- AgGaNSr (P4/nmm), lattice fixed to that of SrCuGaN: PBEsol phonon-limited in-plane resistivity ρ$_{ab}$ at 300 K 15.45 μΩ·cm, phonon-limited electrical resistivity ρ$_c$ at 300 K 81.88 μΩ·cm, electron-phonon mass enhancement parameter λ 0.348, conduction-electron mean free path at 300 K 12.76 nm
- BaCu$_3$Pd$_2$ (P6/mmm): r2SCAN phonon-limited in-plane resistivity ρ$_{ab}$ at 300 K 11.31 μΩ·cm, phonon-limited electrical resistivity ρ$_c$ at 300 K 10.66 μΩ·cm, electron-phonon mass enhancement parameter λ 0.227, conduction-electron mean free path at 300 K 15.18 nm
- LaPt2Sn (R-3m), on the lattice of LaPt2Ga: PBEsol phonon-limited in-plane resistivity ρ$_{ab}$ at 300 K 16.93 μΩ·cm, phonon-limited electrical resistivity ρ$_c$ at 300 K 41.03 μΩ·cm, electron-phonon mass enhancement parameter λ 0.628, conduction-electron mean free path at 300 K 5.675 nm
- hexagonal close-packed Rh, external pressure of 8 GPa: r2SCAN phonon-limited in-plane resistivity ρ$_{ab}$ at 300 K 9.459 μΩ·cm, phonon-limited electrical resistivity ρ$_c$ at 300 K 6.273 μΩ·cm, electron-phonon mass enhancement parameter λ 0.506, conduction-electron mean free path at 300 K 5.336 nm [lab value: Rh (Fm-3m) at ambient pressure: resistivity = 4.51 μΩ cm (293 K, cold worked), electron–phonon coupling constant = 0.27 (empirical, from tunnelling, Tc and specific heat); Rh (fcc, Fm-3m) at ambient pressure: resistivity = 4.3 μΩ cm (273 K)]
- Mo$_4$NbRu (P3m1): r2SCAN phonon-limited in-plane resistivity ρ$_{ab}$ at 300 K 39.06 μΩ·cm, phonon-limited electrical resistivity ρ$_c$ at 300 K 28.20 μΩ·cm, electron-phonon mass enhancement parameter λ 0.692, conduction-electron mean free path at 300 K 3.934 nm
- D1a Ni$_4$W: PBEsol phonon-limited in-plane resistivity ρ$_{ab}$ at 300 K 32.35 μΩ·cm, phonon-limited electrical resistivity ρ$_c$ at 300 K 19.54 μΩ·cm, electron-phonon mass enhancement parameter λ 0.215, conduction-electron mean free path at 300 K 5.025 nm
- CGeTi$_2$ MAX phase (P6$_3$/mmc): PBEsol phonon-limited in-plane resistivity ρ$_{ab}$ at 300 K 14.95 μΩ·cm, phonon-limited electrical resistivity ρ$_c$ at 300 K 18.70 μΩ·cm, electron-phonon mass enhancement parameter λ 0.315, conduction-electron mean free path at 300 K 8.768 nm [lab value: resistivity = 30 μΩ cm (211 MAX phase, 300 K)]
- tetragonal SrPdRhGe₂ (I4̄m2), cell parameters taken from CaPdRhGe₂: PBEsol phonon-limited in-plane resistivity ρ$_{ab}$ at 300 K 30.40 μΩ·cm, phonon-limited electrical resistivity ρ$_c$ at 300 K 22.93 μΩ·cm, electron-phonon mass enhancement parameter λ 0.385, conduction-electron mean free path at 300 K 5.799 nm